DFT results

| crystal | space group | theory | remark | result |
|---|---|---|---|---|
| PbCu2NP | P4/mmm | PBE | - | unit-cell volume (Z = 1) 81.98 Å³ |
| InSr2BaO | P4/mmm | r2SCAN | - | unit cell volume (5 atoms) 149.5 Å³; volume per atom 29.89 Å³ |
| Ca2CeHfP4 | P2/m | r2SCAN | - | volume of the unit cell (Z = 1) 182.4 Å³ |
| α-Ti3O5 | - | MACE-MPA-0 (machine-learned potential) | - | unit cell volume (32 atoms) 374.1 Å³ |
| CdHg3SeTe3 | R3m | Stillinger-Weber (force field) | - | cell volume (hexagonal axes) 774.4 Å³; number of formula units Z 3 |
| TlAgTe | Pnma | PBEsol | - | conventional cell volume (12 atoms) 321.8 Å³ |
| GeAs | R3m | r²SCAN+D4 | - | unit cell volume (hexagonal axes, Z = 21) 1009 Å³ |
| NbYO4 | P-4m2 | PBE | - | volume of the conventional unit cell (6 atoms) 70.57 Å³ |
| LaOI | P4/nmm | SevenNet-0 (machine-learned potential) | - | cell volume V 169.7 Å³; number of formula units Z 2 |
| Ni4Hf3Sb4 | Amm2 | r²SCAN+rVV10 | - | cell volume 429.9 Å³; number of formula units Z 2 |
| Ta3HfMg2N6 | C2/m | r2SCAN | - | conventional cell volume (24 atoms) 253.7 Å³ |
| CuCo2Ti2 | Immm | r²SCAN+rVV10 | - | conventional cell volume 129.9 Å³; number of atoms in the cell 10 |
| Al5TaTi4 | P4/mmm | MACE-MPA-0 (machine-learned potential) | - | unit cell volume (10 atoms) 162.7 Å³ |
| InAlO2 | I4mm | MACE-MPA-0 (machine-learned potential) | - | conventional cell volume 124.4 Å³; number of formula units Z 2 |
| ScBiO3 | R3c | MS1 | - | unit cell volume (hexagonal axes, Z = 6) 419.9 Å³ |
| Cu2BaNb2O7 | I4/mmm | PBEsol | - | unit-cell volume (Z = 2) 303.9 Å³; volume per atom 12.66 Å³ |
| full-Heusler MnRu2Si | - | vdW-DF3-opt2 | - | conventional cell volume (16 atoms) 203.2 Å³ |
| CaCs2Cl4 | I4/mmm | r²SCAN+rVV10 | - | conventional cell volume 486.9 Å³; number of atoms in the cell 14 |
| V2GdO4 | Pnma | r²SCAN+rVV10 | - | unit cell volume 302.7 Å³; number of atoms in the cell 28 |
| Ni3CoSi8 | Pm-3m | PBE | - | conventional cell volume (12 atoms) 158.2 Å³ |
| Mg3SSeTe | Imm2 | MACE-MPA-0 (machine-learned potential) | - | unit cell volume 336.6 Å³; number of formula units Z 2; volume per atom 28.05 Å³ |
| AuAsSe | P2_1/c | r²SCAN+rVV10 | - | volume of the conventional unit cell 280.7 Å³; number of atoms in the cell 12 |
| Sn4In17Mg4Y5N30 | P3 | r2SCAN | - | volume of the conventional unit cell 915.6 Å³; number of formula units Z 1 |
| Zr2MgN | C2/m | PET-OMAD-S (machine-learned potential) | doubtful | conventional cell volume (Z = 2) 139.8 Å³; volume per atom 17.47 Å³ |
| AlFe5Mn2 | I4/mmm | PBEsol | - | conventional cell volume 173.4 Å³; number of formula units Z 2; volume per atom 10.83 Å³ |
| Ta2VN3 | P63/mmc | HSE06 | - | cell volume 119.4 Å³; number of atoms in the cell 12; volume per atom 9.947 Å³ |
| Zn2OS | I-42d | MACE-MPA-0 (machine-learned potential) | - | volume of the unit cell (16 atoms) 252.5 Å³ |
| sulvanite-type Cu3TaS4 | P-43m | PET-MAD-S 1.6 (machine-learned potential) | - | volume of the unit cell (Z = 1) 166.1 Å³ |
| AlNi | R-3m | LDA | - | volume of the conventional unit cell (hexagonal axes) 70.34 Å³; number of formula units Z 3 |
| D022 TaAl3 | I4/mmm | r2SCAN | - | unit cell volume (Z = 2) 125.5 Å³ |
| Ta2MnCoIr2Zn2 | P-4m2 | r2SCAN | - | volume of the conventional unit cell (Z = 1) 115.6 Å³ |
| CsIn4Br5 | I4 | r²SCAN+rVV10 | - | volume of the unit cell (Z = 2) 742.8 Å³; volume per atom 37.14 Å³ |